First-principles data

formula, symmetry, case, theory, remark, result
MgZnSe2, "Cm, #8", "neutral missing Mg atom (VMg), site 2a at 0.25 0 0.74, Mg-rich", r2SCAN+rVV10, -, unrelaxed formation energy 5.52 eV; change of net moment 2 μB
L21 ScCu2Ga, -, "neutral missing Sc atom (VSc), Sc-rich", r2SCAN meta-GGA, -, unrelaxed formation energy 3.19 eV; change of net moment 0.0 μB
Ba3Al4O9, "P-1, #2", "neutral missing O atom (VO), site 2i at 0.04 0.79 0.37, O-rich", r2SCAN meta-GGA, -, unrelaxed formation energy 6.51 eV; change of net moment 0.0 μB
SrCaSn2O6, "Pmn21, #31", "neutral missing Ca atom (VCa), Ca-rich", r2SCAN meta-GGA, -, unrelaxed formation energy 11.23 eV; change of net moment 2 μB
D03 Fe3Ge, -, "neutral missing Fe atom (VFe), site 8c at 0.25 0.25 0.25, Fe-rich", r2SCAN meta-GGA, -, unrelaxed formation energy 0.64 eV; change of net moment -0.7 μB
BaZnSiO4, "P63, #173", "neutral missing Ba atom (VBa), site 2b at 1/3 2/3 0.03, Ba-rich", r2SCAN meta-GGA, -, unrelaxed formation energy 11.24 eV; change of net moment 2 μB
K6CuSi2O8, P-1, "neutral Si vacancy, Si-rich", r2SCAN meta-GGA, -, unrelaxed formation energy 14.56 eV
Sc2VO4(AsO4), "I-4m2, #119", "neutral missing As atom (Va_As), As-rich", r2SCAN meta-GGA, -, unrelaxed formation energy 12.80 eV; change of net moment 1 μB
YPt4In4, "P63/mmc, #194", "neutral missing Pt atom (VPt), site 4f at 1/3 2/3 0.09, Pt-rich", r2SCAN meta-GGA, -, unrelaxed formation energy 1.70 eV; change of net moment 0.0 μB
hexagonal GeSb4Te7, "P-3m1, #164", "neutral missing Ge atom (VGe), Ge-rich", r2SCAN+rVV10, -, unrelaxed formation energy 0.04 eV; change of net moment 0.0 μB
Ba3SbBO3, "P63/mmc, #194", "neutral missing B atom (VB), B-rich", r2SCAN+rVV10, -, unrelaxed formation energy 10.39 eV
Y3Au7Ga4, "C2/m, #12", "neutral missing Ga atom (VGa), site 4i at 0.12 0 0.84, Ga-rich", r2SCAN meta-GGA, -, unrelaxed formation energy 1.37 eV
Ca2AuN, "Cmcm, #63", "neutral missing Ca atom (VCa), site 4c at 0 0.28 0.25, Ca-rich", r2SCAN meta-GGA, -, unrelaxed formation energy 5.81 eV
RbCu4Se3, "P4/mmm, #123", "neutral missing Rb atom (VRb), Rb-rich", r2SCAN meta-GGA, -, unrelaxed formation energy 2.50 eV; change of net moment 0.0 μB
Fe4CoGa2, R-3m, "neutral Ga vacancy, Ga-rich", r2SCAN meta-GGA, ends as Fe on Ga's site beside a vacancy of Fe, unrelaxed formation energy 2.54 eV; change of net moment 1.9 μB
MnNiP, "P-62m, #189", "neutral missing P atom (VP), site 1a at 0 0 0, P-rich", r2SCAN meta-GGA, -, unrelaxed formation energy 2.25 eV; change of net moment 1.7 μB
Zr3Ge, "P42/n, #86", "neutral missing Zr atom (VZr), site 8g at 0.03 0.57 0.24, Zr-rich", r2SCAN meta-GGA, -, unrelaxed formation energy 2.91 eV; change of net moment 0.2 μB
Ag6SiO4(SeO4), I41/amd, "neutral Se vacancy, Se-rich", r2SCAN meta-GGA, -, unrelaxed formation energy 10.36 eV
C14H20Br3IN2, C2/c, "neutral Br vacancy, site 8f at 0.19 0.43 0.39, Br-rich", r2SCAN+rVV10, -, unrelaxed formation energy 1.55 eV; change of net moment 1 μB
LaCo3Ga2, "P6/mmm, #191", "neutral missing La atom (VLa), site 1a at 0 0 0, La-rich", r2SCAN meta-GGA, -, unrelaxed formation energy 2.69 eV; change of net moment 2.7 μB
HgCdS2, "Pna21, #33", "neutral missing S atom (VS), site 4a at 0.08 0.62 0.63, S-rich", r2SCAN+rVV10, -, unrelaxed formation energy 2.86 eV; change of net moment 0.0 μB
As8Se3, "R-3m, #166", "neutral missing As atom (VAs), site 6c at 0 0 0.36, As-rich", r2SCAN+rVV10, -, unrelaxed formation energy 0.54 eV
orthorhombic perovskite CaIrO3, -, "neutral missing Ir atom (VIr), Ir-rich", r2SCAN meta-GGA, -, unrelaxed formation energy 4.35 eV; change of net moment 3.4 μB
delafossite AgRhO2, R-3m, "neutral Ag vacancy, Ag-rich", r2SCAN meta-GGA, -, unrelaxed formation energy 0.95 eV; change of net moment 1 μB